Simulation summary

Formula, Symmetry, Functional, Result
GdUTe6, Amm2, r²SCAN+rVV10, μ_0M 0.13 T; degree of spin polarisation at the Fermi energy 39 %
AgCu6VMo5O24, "P1, No. 1", r²SCAN+U, μ_0M 0.045 T
C16H14CuI2N2O5, "P-1, No. 2", r²SCAN+rVV10, μ_0M 0.026 T
Sr8AsN4, "C2/m, No. 12", r²SCAN+rVV10, μ_0M 0.019 T; degree of spin polarisation at the Fermi energy 23 %